Simulation summary

formula  symmetry  method  real part of the dielectric constant at a wavelength of 633 nm  imaginary part of the dielectric function at 633 nm
NiRhIr2  C2/m  DFT (r2SCAN)  -28  34
CuRhBaSb2  No. 129  DFT (r2SCAN)  -2.3  11
Sr2Ir5Ga4  Fmmm  DFT (r2SCAN)  -5.9  12
ZnPdY  No. 62  DFT (r2SCAN)  -6.8  14